Calculated properties

Compound	Symmetry	Functional	Result
CdAl2O4	Cmcm	DFT-PBEsol	volume of the unit cell (Z = 4) 266.6 Å³; volume per atom 9.523 Å³
NaCrS2 (sodium chromium disulfide)	P-3m1, No. 164	revTPSS	volume of the unit cell (Z = 1) 71.71 Å³
NaCo3Se3	P6_3/m, No. 176	DFT-r2SCAN	volume of the unit cell (Z = 2) 259.4 Å³
V2MoS6	P-1	rVV10	volume of the unit cell (18 atoms) 329.5 Å³
AuSb	Fm-3m, No. 225	DFT-r2SCAN	volume of the unit cell 185.2 Å³; number of formula units Z 4
Cs2AgAlAs2	Ibam	r²SCAN+rVV10	volume of the unit cell 685.4 Å³; number of atoms in the cell 24; volume per atom 28.56 Å³
NiAgAl2	Fm-3m, No. 225	PET-OMat-S (machine-learned potential)	volume of the unit cell (Z = 4) 225.9 Å³
ScAlO3 (scandium aluminate)	R3c, No. 161	DFT-PBEsol	volume of the unit cell (hexagonal axes, 30 atoms) 292.6 Å³; volume per atom 9.752 Å³
La2Ni4GeP3	P4mm, No. 99	DFT-r2SCAN	volume of the unit cell 159.2 Å³; number of formula units Z 1; volume per atom 15.92 Å³
B2 VMn	-	DFT-r2SCAN	volume of the unit cell (2 atoms) 26.34 Å³; volume per atom 13.17 Å³
NbReS4	P-6m2, No. 187	rev-vdW-DF2	volume of the unit cell (Z = 1) 110.2 Å³; volume per atom 18.36 Å³
Ba7SrSi16	Pm	DFT-PBEsol	volume of the unit cell 654.3 Å³; number of formula units Z 1; volume per atom 27.26 Å³
PdSe6Br2	P-1, No. 2	r²SCAN+rVV10	volume of the unit cell (9 atoms) 240.3 Å³; volume per atom 26.70 Å³
BaAuSnGe2	I4mm, No. 107	DFT-r2SCAN	volume of the unit cell 248.0 Å³; number of atoms in the cell 10
GdAl2	Fd-3m	DFT-r2SCAN	volume of the unit cell 491.0 Å³; number of formula units Z 8; volume per atom 20.46 Å³
LiNb8O10	I4_1/amd, No. 141	DFT-r2SCAN	volume of the unit cell 940.9 Å³; number of formula units Z 4
BiSbSe2Te	R3m	r²SCAN+rVV10	volume of the unit cell (hexagonal axes) 449.6 Å³; number of atoms in the cell 15
AgCuSn2	P-3m1, No. 164	DFT-PBE	volume of the unit cell (Z = 1) 86.34 Å³
GaMo3O6	R-3	DFT-r2SCAN	volume of the unit cell (hexagonal axes) 1454 Å³; number of atoms in the cell 120
InGaBi2	I-42d, No. 122	DFT-PBEsol	volume of the unit cell 554.7 Å³; number of formula units Z 4; volume per atom 34.67 Å³
BaTeO3	P21/m	DFT-r2SCAN	volume of the unit cell 186.9 Å³; number of formula units Z 2
Ta2Co3Ni3Al4	I4/mmm, No. 139	DFT-r2SCAN	volume of the unit cell (Z = 2) 294.7 Å³
In2STe2	I4_1md, No. 109	DFT-PBEsol	volume of the unit cell (Z = 4) 798.4 Å³; volume per atom 39.92 Å³
Pb2Hg2Zn3Te7	R3m	r²SCAN+rVV10	volume of the unit cell (hexagonal axes) 1452 Å³; number of atoms in the cell 42